Computed values

r2SCAN meta-GGA gives C36 ThMg$_{2}$ a width of hyperbolic range of 0.00 eV and a mean interband ε2 from 800 to 2500 nm of 66.
r2SCAN meta-GGA predicts that La$_{2}$AgZn$_{3}$Ga$_{4}$ (P$\bar{4}$m2) has a width of hyperbolic range of 0.00 eV and a mean interband ε2 from 800 to 2500 nm of 31.
r2SCAN meta-GGA gives Y2PtAg (Pmc21) a width of hyperbolic range of 0.00 eV and a mean interband ε2 from 800 to 2500 nm of 40.
r2SCAN meta-GGA predicts that Ca$_{4}$PdAl$_{3}$ (Pmm2) has a width of hyperbolic range of 0.00 eV and a mean interband ε2 from 800 to 2500 nm of 32.
r2SCAN meta-GGA predicts that Sc$_{3}$MgO (Cmcm) has a width of hyperbolic range of 0.00 eV and a mean interband ε2 from 800 to 2500 nm of 28.
r2SCAN meta-GGA predicts that Y$_{3}$Mg$_{2}$RhIr$_{2}$Sn (Amm2) has a width of hyperbolic range of 0.00 eV and a mean interband ε2 from 800 to 2500 nm of 38.
r2SCAN meta-GGA predicts that Hf2ZrIr2CuAl3 (Amm2) has a width of hyperbolic range of 0.41 eV and a mean interband ε2 from 800 to 2500 nm of 32.
r2SCAN meta-GGA predicts that HfZr$_{12}$In$_{3}$ (P4/mmm) has a width of hyperbolic range of 0.00 eV and a mean interband ε2 from 800 to 2500 nm of 54.
r2SCAN meta-GGA gives Ag$_{3}$Zn$_{5}$ (Cmmm) a width of hyperbolic range of 0.00 eV and a mean interband ε2 from 800 to 2500 nm of 21.
r2SCAN meta-GGA predicts that Y3W2N6 (I4/mmm) has a width of hyperbolic range of 0.00 eV and a mean interband ε2 from 800 to 2500 nm of 15.
r2SCAN meta-GGA gives Ca$_{2}$RhPt$_{3}$As$_{4}$ (P$\bar{4}$m2) a width of hyperbolic range of 0.00 eV and a mean interband ε2 from 800 to 2500 nm of 32.
r2SCAN meta-GGA gives YPd$_{5}$P$_{2}$ (Immm) a width of hyperbolic range of 0.00 eV and a mean interband ε2 from 800 to 2500 nm of 34.
r2SCAN meta-GGA predicts that Ca$_{2}$RhZn$_{3}$ (P6$_{3}$/mmc) has a width of hyperbolic range of 0.00 eV and a mean interband ε2 from 800 to 2500 nm of 37.
r2SCAN meta-GGA gives SrNi$_{2}$AsP (I4mm) a width of hyperbolic range of 0.00 eV and a mean interband ε2 from 800 to 2500 nm of 24.
r2SCAN meta-GGA predicts that PdGa$_{6}$Ge$_{2}$ (P$\bar{6}$2m) has a width of hyperbolic range of 0.00 eV and a mean interband ε2 from 800 to 2500 nm of 89.
r2SCAN meta-GGA predicts that La2Cu15Al2 (R-3m) has a width of hyperbolic range of 0.00 eV and a mean interband ε2 from 800 to 2500 nm of 58.
r2SCAN meta-GGA predicts that RhSn (P6$_{3}$/mmc) has a width of hyperbolic range of 0.00 eV and a mean interband ε2 from 800 to 2500 nm of 19.
r2SCAN meta-GGA predicts that HfNiAs (P$\bar{6}$m2) has a width of hyperbolic range of 0.00 eV and a mean interband ε2 from 800 to 2500 nm of 12.
r2SCAN meta-GGA gives La$_{2}$ScZrP$_{4}$ (P2/m) a width of hyperbolic range of 0.00 eV and a mean interband ε2 from 800 to 2500 nm of 3.2.
r2SCAN meta-GGA predicts that CaAuZn$_{4}$ (Cmcm) has a width of hyperbolic range of 0.00 eV and a mean interband ε2 from 800 to 2500 nm of 55.
r2SCAN meta-GGA predicts that VAl$_{13}$ (C2/m) has a width of hyperbolic range of 0.00 eV and a mean interband ε2 from 800 to 2500 nm of 104.
r2SCAN meta-GGA gives Sr3Mg2Al4 (C2/m) a width of hyperbolic range of 0.00 eV and a mean interband ε2 from 800 to 2500 nm of 29.
r2SCAN meta-GGA gives LaPt$_{3}$P (I4mm) a width of hyperbolic range of 0.00 eV and a mean interband ε2 from 800 to 2500 nm of 34.
r2SCAN meta-GGA predicts that Y$_{6}$CO$_{2}$N$_{3}$ (C2/m) has a width of hyperbolic range of 0.00 eV and a mean interband ε2 from 800 to 2500 nm of 1.3.